| Crystal | Space group | Theory | Result |
|---|---|---|---|
| Bi2Sr2S7 | Imma, orthorhombic | PET-OMat-S (machine-learned potential) | unit cell volume (44 atoms) 1184 Å³; volume per atom 26.91 Å³ |
| Al3InNb12 | Pmmm, orthorhombic | r²SCAN | cell volume V 283.8 Å³; number of formula units Z 1; volume per atom 17.74 Å³ |
| cesium metavanadate (CsVO3) | Pbcm, orthorhombic | optB88-vdW | unit-cell volume (20 atoms) 382.2 Å³ |
| InAlSc4N6 | C2/m, monoclinic | r²SCAN | unit cell volume 266.3 Å³; number of formula units Z 2 |
| Hf2PS2 | R-3m, rhombohedral | r2SCAN+rVV10 | unit cell volume (hexagonal axes, Z = 3) 306.1 Å³ |
| AlIr3V2 | P4/mmm, tetragonal | r²SCAN | unit cell volume (Z = 1) 81.56 Å³ |
| 4H-tin disulfide | P6_3mc, hexagonal | rVV10 | unit cell volume 141.9 Å³; number of formula units Z 2 |
| InBN2 | Pmmn, orthorhombic | rev-vdW-DF2 | cell volume V 90.78 Å³; number of formula units Z 2 |